DFT results

| Compound | Symmetry | Case | Theory | Remark | Result | measured |
|---|---|---|---|---|---|---|
| tetragonal Ba2Ca2Hg | I4/mmm, tetragonal | - | r2SCAN | - | calculated band gap 0.00 eV | - |
| β-HgS | F-43m | - | PBEsol | - | bulk modulus 60 GPa | HgS (cinnabar): bulk modulus = 19.4 GPa (isothermal, powder XRD) |
| Li3Mn2SnAs | P4mm | - | HSE06 | - | calculated band gap 0.34 eV | - |
| Ba2Y2Co4O11 | P4/mmm | - | r2SCAN | - | density 6.33 g/cm³; energy above competing phases 102 meV/atom; cohesive energy 5.56 eV/atom; states at Fermi level 0.11 per eV per atom | - |
| Ta2O3Cl4 | C2/m | - | r²SCAN+D4 | - | volume 22.1 Å³ per atom | - |
| anhydrite (calcium sulfate) | - | - | evGW0 | - | calculated band gap 10.12 eV | - |
| hexagonal Na3Cl2Br | P-6m2, hexagonal | (0001) in-plane biaxial strain of +3% | r2SCAN | - | volume 24.6 Å³ per atom | - |
| triclinic NaW3Se9 | P1, triclinic | - | r²SCAN+rVV10 | - | energy of formation -0.51 eV per atom | - |
| rhombohedral CsK2Cu3As2 | R-3m, rhombohedral | - | HSE06 | - | calculated band gap 1.85 eV | - |
| rock-salt SnAs | Fm-3m | - | PBEsol | - | logarithmic mean energy of the phonons that couple 13.8 meV; London penetration depth without defects 27 nm; coherence length without defects 1931 nm; product of λ and the phonons' mean square energy 104 meV²; depairing current density without defects 7 MA/cm² | - |
| trigonal BiIn2Te2 | P-3m1, trigonal | - | r²SCAN+rVV10 | - | net moment 0.00 μB per atom | - |
| AuIn2 | Fm-3m | -2% biaxial strain in the (001) plane | r2SCAN | - | resistivity at 300 K 7.1 μΩ cm | unstrained AuIn2 (Fm-3m): resistivity = 6.3 μΩ cm (273 K) |
| trigonal TeSe | P3_121, trigonal | - | r²SCAN with independent particles and optB86b-vdW's gap | - | electronic permittivity by independent particles 35.59; spread of the onset of absorption between polarisations 0.24 eV | - |
| Sr2CrO3 | Cmcm | - | r²SCAN+U | - | volume 15.6 Å³ per atom | - |
| tetragonal NaBe4As3 | P4/mmm, tetragonal | - | PBE | - | calculated least direct gap 1.01 eV | - |
| ReOBr2 | C2/m | - | optB86b-vdW | - | density 7.13 g/cm³; energy above competing phases 101 meV/atom; states at Fermi level 0.80 per eV per atom | - |
| rhombohedral ordered Ga0.75Al0.25P | R3m, rhombohedral | - | PBEsol | - | volume 20.2 Å³ per atom | - |
| rhombohedral gallium phosphide | R-3m, rhombohedral | (11-20) in-plane biaxial strain of +0.5% | PBEsol | doubtful | static permittivity 13.9 | unstrained GaP (zincblende, F-43m): static permittivity = 11 (300 K) |
| trigonal Ni2BeSi2 | P-3m1, trigonal | - | r2SCAN | - | energy of formation -0.47 eV per atom | - |
| cubic sodium | Im-3m, cubic | - | LAK | - | density of states within about 0.4 eV of the Fermi level 0.436 states/eV per atom | - |
| LiIn2SbSe2 | I-4m2 | - | HSE06 | - | calculated least direct gap 0.80 eV; calculated band gap with spin-orbit coupling 0.60 eV | - |
| cubic ordered Cs0.25Rb0.75I | Pm-3m, cubic | - | LDA | - | bulk modulus 15 GPa | - |
| RaSr2Bi2 | Pnma | - | r²SCAN+rVV10 | - | calculated band gap 0.39 eV | - |
| chalcopyrite silver aluminum selenide | I-42d, tetragonal | - | r²SCAN+rVV10 | - | static permittivity behind the polarons 8.4 | - |
| CdCl2-type CdBr2 | R-3m | -1.2% biaxial strain in the (0001) plane | HSE06@PBE | - | calculated band gap 3.85 eV | unstrained CdBr2 (R-3m): band gap = 4.5 eV |
| Fe3Zn | P63/mmc | - | r2SCAN | - | volume 12.2 Å³ per atom | - |
| cubic Li2MgPd | Fm-3m, cubic | - | PBE | - | net moment 0.00 μB per atom | - |
| tetragonal aluminum thiophosphate | P-42c, tetragonal | - | the Bethe-Salpeter equation (on r²SCAN's bands) | - | binding energy of the lowest singlet exciton by the Bethe-Salpeter equation 0.390 eV; height of the first bright exciton above the lowest singlet 271 meV; total oscillator strength of the first bright exciton 0.13 per nm³; best-polarised oscillator strength of the first bright exciton 0.4 per nm³; height of the lowest singlet exciton above the lowest triplet 274.3 meV | - |
| cubic ordered Sn0.125Si0.875 | P-43m, cubic | +1% (001) biaxial strain, out-of-plane dimension fixed | PBE | - | mean distance to the nearest neighbour 2.429 Å; shortest distance from Sn to its first shell of neighbours 2.562 Å; longest distance from Sn to its first shell of neighbours 2.562 Å | - |
| Ir3Te8 | R-3 | - | r2SCAN | - | shear modulus 55.4 GPa; Young's modulus 133 GPa | - |
| AlB2P2As | I-4m2 | +0.5% uniaxial strain along [001] | GW (G0W0 from PBE) | - | calculated band gap 1.17 eV | - |
| α-Mg3Bi2 | P-3m1 | - | PBEsol | - | volume 27.5 Å³ per atom | - |